Computed values

| compound | symmetry | system | functional | remark | result |
|---|---|---|---|---|---|
| amorphous Zn56Ge24In20 oxide | - | - | r2SCAN+rVV10 | a learned potential made the glass | Cahill-Pohl minimum thermal conductivity at 300 K 0.89 W/(m K); Cahill-Pohl minimum thermal conductivity at high temperature 0.99 W/(m K); longitudinal speed of sound 4.81 km/s; transverse speed of sound 2.43 km/s |
| Gd2Mo0.5Ti1.5O7 | I41/a | random substitutional alloy | r2SCAN+U | - | mixing energy 4.9 meV/atom; interaction parameter 0.142 eV per shared site; density 6.77 g/cm³; volume above Vegard's law 0.1 % |
| CaB12H12 | C2/c | - | HSE06 | - | electronic permittivity 3.02; refractive index 1.74; birefringence 0.026; reflectance below the gap 0.073; electronic polarisability 22.2 Å³ per formula unit |
| hexagonal PtSn | - | (0001)-plane biaxial strain: -0.75% | PET-OMat-S (machine-learned potential) | - | energy relative to the unstrained cell 1.418 meV/atom; mean in-plane stress, positive in tension -1.464 GPa |
| RbCuPuBr6 | C2/c | - | r2SCAN+U+rVV10 | - | sizes of spin moments (with spin-orbit coupling, Cu) 0.10 μB; sizes of spin moments (with spin-orbit coupling, Pu) 3.96 μB; net spin moment (with spin-orbit coupling) 3.85 μB per formula unit |
| SrIr2Zn5 | Immm | - | r2SCAN | metallic, and in good metals electrons carry most of the heat | bulk over shear modulus 1.91; longitudinal sound speed 3.13 km/s; transverse sound speed 1.74 km/s; mean sound speed 1.93 km/s; Debye temperature 215 K; minimum lattice thermal conductivity 0.51 W/(m K) |
| CuV2Te4 | C2/m | - | MACE-MPA-0 (machine-learned potential) | - | volume 23.2 Å³ per atom |
| CaGa2Se4 | Fddd | - | r2SCAN+SOC | - | r2SCAN gap with the coupling 2.39 eV |
| Fe2In2O7 | Fd-3m | - | r2SCAN+U | - | bulk over shear modulus 3.73; longitudinal sound speed 6.51 km/s; transverse sound speed 2.90 km/s; mean sound speed 3.27 km/s; Debye temperature 440 K; minimum lattice thermal conductivity 1.4 W/(m K) |
| orthorhombic CuS | Cmcm | - | HSE06+SOC | - | undoped conductivity over relaxation time (300 K) 280 ×10¹⁸ per Ω m s; undoped conductivity over relaxation time (600 K) 270 ×10¹⁸ per Ω m s; undoped conductivity over relaxation time (900 K) 270 ×10¹⁸ per Ω m s |
| MnCoZn4 | P4/mmm | - | LDA | - | density of states within about 0.2 eV of the Fermi level 0.568 states/eV per atom; spin polarisation near the Fermi level -18.51 %; largest spin moment on one atom 2.460 μB |
| La5CS4(110) surface | I4/m | slab thickness = 6.4 Å | vdW-DF2 | - | work function 3.08 eV |
| ordered CdSnP1.5Sb0.5 | C2 | (010)-plane biaxial strain: +1.5% | r2SCAN | without LO-TO splitting | highest zone-center phonon frequency 320 cm⁻¹ |
| Sr4Zn | Pm-3m | - | PET-OMat-S (machine-learned potential) | - | lowest optical phonon at the zone centre (negative if imaginary) 32.09 cm⁻¹ |
| P-6m2 TaN(11-20) on I4/mcm W5Si3(100) | - | - | r2SCAN+rVV10 | - | work of separation 2.78 J/m²; shortest distance across 2.02 Å; contact potential 0.361 eV |
| Nb4Ru5Ir4 | I4/m | - | r2SCAN | - | mean interband ε2 from 800 to 2500 nm 69 |
| orthorhombic RuP2(101) with a fcc Ac(100) overlayer | - | - | r2SCAN+rVV10 | - | shortest distance across 2.86 Å; interface dipole -2.38 eV |
| NiGe(101)/Ge(111) interface with Sn substituted for Ge | - | 1.79×10¹⁴/cm² | HSE06 | an idealized interface; the same calculation in r2SCAN failed its lab check | energy relative to the main interface site (in place of Ge, in the interior of Ge) 0.54 eV; energy relative to the main interface site (in place of Ge, in the third atomic layer of Ge) 0.44 eV; energy relative to the main interface site (in place of Ge, in the first atomic layer of NiGe) 0.00 eV; energy relative to the main interface site (in place of Ge, in the interior of NiGe) 0.47 eV |
| KAuF6(10-10) surface | R-3m | outermost layer F, subsurface 2 F and KAu, from the bulk band edges | HSE06 | - | surface electron affinity 6.50 eV |
| HfZrInC | P-3m1 | - | r2SCAN | - | calculated band gap with spin-orbit coupling 0.00 eV |
| CaTaGe3 | P63/mmc | - | r2SCAN | - | field gradient Vzz (Ca) 0.45 ×10²¹ V/m²; field gradient's asymmetry (Ca) 0.00; quadrupole coupling size (Ca) 0.440 MHz; highest NQR line (Ca) 0.094 MHz; field gradient Vzz (Ta) -20.6 ×10²¹ V/m²; field gradient's asymmetry (Ta) 0.00 |
| Lu3AlO6 | R-3 | - | r2SCAN | - | bulk modulus 177 GPa |
| InAl3Sb4 | Pmn21 | - | HSE06+D3 | - | calculated band gap 1.43 eV |
| LaSiBO5 | P31 | - | r2SCAN | - | elastic constant (C15) -2.6 GPa |